Computed values

| crystal | space group | theory | result |
|---|---|---|---|
| triclinic C12H18CdN10O10P2 | No. 2 | r2SCAN+rVV10 | 4d orbital population per Cd atom (occupied states) 10; Cd 4d-band center vs. VBM (occupied states) -5.35 eV; 2p orbital population per C atom (occupied states) 2.8; C 2p-band center vs. VBM (occupied states) -4.87 eV; 3p orbital population per P atom (occupied states) 1.1; P 3p-band center vs. VBM (occupied states) -5.04 eV |
| orthorhombic PtZnSi | No. 62 | r2SCAN meta-GGA | 5d orbital population per Pt atom (occupied states) 9.0; centre of gravity of the occupied Pt 5d states with respect to the Fermi energy -4.79 eV; 3d orbital population per Zn atom (occupied states) 10; centre of gravity of the occupied Zn 3d states with respect to the Fermi energy -7.87 eV; 3p orbital population per Si atom (occupied states) 3.0; centre of gravity of the occupied Si 3p states with respect to the Fermi energy -4.55 eV |